| compound | symmetry | system | functional | remark | result |
|---|---|---|---|---|---|
| monoclinic CuYF<sub>5</sub> | C2/c, No. 15 | - | HSE06 hybrid DFT | - | calculated E<sub>gap</sub> 5.05 eV |
| trigonal Be<sub>2</sub>NaRb<sub>3</sub>F<sub>8</sub> | P-3m1, No. 164 | neutral vacancy on the F sublattice (V<sub>F</sub>) (5-fold site), 28 atoms per supercell | DFT (PBEsol) | - | total magnetic moment per cell 1 Bohr magnetons; largest atomic spin magnetic moment 0.044 Bohr magnetons |
| monoclinic ErS<sub>2</sub> | P2<sub>1</sub>/c, No. 14 | - | r2SCAN meta-GGA | - | rms vibrational amplitude of erbium along a single axis at T = 0 K 0.034 Å; rms vibrational amplitude of sulfur along a single axis at T = 0 K 0.050 Å |
| rhombohedral Ga<sub>6</sub>RhNiBa<sub>2</sub> | R-3m, No. 166 | - | r2SCAN meta-GGA | - | unscreened Drude plasma frequency ħω_p 2.30 eV; lowest bare plasma energy over all polarisations 2.21 eV; lowest plasmon energy 12.07 eV; solar absorptance of an opaque sample 42 %; light transmittance τ<sub>v</sub> of a 10 nm layer 20 %; spectral width of the hyperbolic regime 0.00 eV |
| monoclinic SnB<sub>4</sub>O<sub>7</sub> (tin(II) tetraborate) | P2/c, No. 13 | - | r2SCAN meta-GGA | - | calculated E<sub>gap</sub> 3.44 eV |
| TaIr<sub>3</sub>(100) grown on B<sub>4</sub>C(010) | - | - | r2SCAN+rVV10 | - | shortest nearest-neighbor distance across the interface 1.96 Å |
| HfPb2 | P4/nmm | on the lattice of HfSb2 | r2SCAN meta-GGA | - | average nearest-neighbor distance 2.975 Å; average distance from the Pb site to its first coordination shell 3.025 Å |
| triclinic C<sub>11</sub>H<sub>16</sub>ClNO<sub>3</sub> | P-1, No. 2 | - | r2SCAN+rVV10 | - | 2p orbital population per N atom (occupied states) 3.3; occupied N 2p band centre relative to the VBM -7.06 eV; 3p orbital population per Cl atom (occupied states) 5.7; occupied Cl 3p band centre relative to the VBM -1.49 eV |
| tetragonal RuNi<sub>2</sub>Ta | P4/mmm, No. 123 | - | r2SCAN meta-GGA | - | crystal density 12.9 g cm⁻³ |
| hexagonal VTa<sub>3</sub>N<sub>4</sub>(11-20) slab | P-6m2, No. 187 | film 5.8 angstroms in thickness | r2SCAN meta-GGA | doubtful | largest atomic spin magnetic moment 1.113 Bohr magnetons |
| orthorhombic SiSO | I2<sub>1</sub>2<sub>1</sub>2<sub>1</sub>, No. 24 | - | r2SCAN+D3(BJ)-ATM | - | static ε<sub>r</sub> 5.8 |
| monoclinic In<sub>3</sub>Zr<sub>4</sub>Hf<sub>2</sub>N<sub>3</sub> | C2/c, No. 15 | - | r2SCAN meta-GGA | - | electronic density of states at the Fermi level N(E<sub>F</sub>) 0.38 per eV per atom |